Simulation summary

PET-OMAD-S (machine-learned potential) run on γ-Ge₃N₄ (Fd3̄m) finished: unit cell volume (Z = 8) = 556.7 Å³
r2SCAN run on PtP₂ (C2/c) finished: cell volume V = 203.4 Å³, number of atoms in the cell = 12
HISS run on Mn₃Si (Pm3̄n) (remark: doubtful) finished: unit cell volume (Z = 2) = 128.1 Å³
PBEsol run on Bi₃SbS₃Te₃ (Cm) finished: unit-cell volume = 591.9 Å³, number of formula units Z = 2
HISS run on Cu3Au-type Pt₃In finished: volume of the unit cell = 63.55 Å³, number of atoms in the cell = 4
HSEsol run on vacancy-ordered double perovskite Cs2PtCl6 (Fm-3m) finished: unit cell volume = 1078 Å³, number of formula units Z = 4
r2SCAN+rVV10 run on SrZrO₃ (Cmcm) finished: unit cell volume (Z = 8) = 552.4 Å³
vdW-DF-C09 run on AgNiSb₂ (P3̄m1) finished: cell volume V = 81.90 Å³, number of formula units Z = 1
r2SCAN+rVV10 run on UTiO₅ (Pbcm) finished: volume of the unit cell = 370.2 Å³, number of formula units Z = 4, volume per atom = 13.22 Å³
CHGNet 0.3.0 (machine-learned potential) run on NaCNS (Pbcm) finished: unit cell volume = 330.9 Å³, number of atoms in the cell = 16, volume per atom = 20.68 Å³
r2SCAN run on Cu₂ZnSiTe₄ (Aem2) finished: cell volume (32 atoms) = 851.2 Å³
PBEsol run on Ca3LaInSnGe4 (Pm) finished: cell volume (Z = 1) = 240.7 Å³
r2SCAN run on HfGa₂Al₃ (P4̄m2) finished: volume of the unit cell (Z = 1) = 106.7 Å³
rVV10 run on As₂SeSBr₂ (Pm) finished: cell volume V (Z = 1) = 159.3 Å³
PBE run on HfZr₂NbO₈ (I4̄) finished: cell volume = 272.9 Å³, number of atoms in the cell = 24
SG4 run on PdAuCuIn (P1̄) finished: volume of the unit cell = 62.65 Å³, number of formula units Z = 1